Calculated properties

Ti4TaV3C4 (R3m, no. 160) by DFT (PBEsol) -> volume of the conventional unit cell (hexagonal axes, 36 atoms) 436.3 Å³
Ti2CN (P-3m1) by DFT (PBE) -> volume of the conventional unit cell 118.5 Å³, number of formula units Z 3
L12 TaIr3 by r2SCAN meta-GGA -> volume of the conventional unit cell (Z = 1) 59.54 Å³
Na2N3Br (P4/mbm, no. 127) by mBEEF -> volume of the conventional unit cell (12 atoms) 208.1 Å³, volume per atom 17.34 Å³